Simulation summary

Formula & Space group & Functional & Result \\
\hline
KTlCdF₄ & I4mm & r2SCAN meta-GGA & hole mass (in the ab plane) 1.5 m_e \\
iron(II) fluoride & Pbcn & r2SCAN+U & hole mass (along c) 14 m_e; hole mass (along a) 26 m_e \\
H₄N₂SO₂ & Fdd2 & r2SCAN+rVV10 & hole mass (along b) 2.3 m_e; hole mass (along a) 7.0 m_e; hole mass (along c) 12 m_e \\
K₂VCl₄F₂ & C2/m & r2SCAN+U+rVV10 & hole mass (along b) 5.3 m_e; hole mass (along c) 7.2 m_e \\
Ca₂B₈O₁₅ & P1̄ & r2SCAN meta-GGA & hole mass (at 5° from a) 8.0 m_e; hole mass (at 7° from c) 43 m_e \\
ordered LiTa₀.₅Nb₀.₅OsSi & P4̄m2 & r2SCAN meta-GGA & hole mass (in the ab plane) 0.55 m_e; hole mass (along c) 0.53 m_e \\
Cs₅Tc₂N₆ & C2/c & r2SCAN+rVV10 & hole mass (along a) 21 m_e; hole mass (along b) 48 m_e \\
K4PH & C2/c & r2SCAN+rVV10 & hole mass (along b) 2.2 m_e; hole mass (at 10° from the normal to the ab plane) 5.0 m_e; hole mass (at 10° from a) 9.5 m_e \\
NaUVO₅ & C2/c & r2SCAN+U & hole mass (at 6° from a) 5.8 m_e; hole mass (at 6° from the normal to the ab plane) 17 m_e; hole mass (along b) 23 m_e \\
Cs₃AmSb₂O₆ & P3̄m1 & r2SCAN meta-GGA & hole mass (in the ab plane) 8.7 m_e; hole mass (along c) 50 m_e \\
K₂U₂SnTe₆ & C2/m & r2SCAN+rVV10 & hole mass (along a) 3.9 m_e \\
NiFeF₄ & Pnc2 & r2SCAN+U & hole mass (along a) 21 m_e \\